{"formula": "Sc6GeTe4S", "sg": "C2/m", "xc": "HSE", "unit cell volume (Z = 2) [Å³]": 558.6, "volume per atom [Å³]": 23.27}